Simulation summary

* HfSiO4 (I41/amd), Al on Si's site next to Al on Si's site: PBE0 (remark: the host may rearrange around Al_Si–Al_Si(+2); the host may rearrange around Al_Si–Al_Si(+1)) charge-state transition level (+/2+) referenced to the VBM 0.39 eV
* sinoite (Si2N2O), phosphorus-for-silicon substitution: DFT (r2SCAN) charge-state transition level (−/+) referenced to the VBM 3.96 eV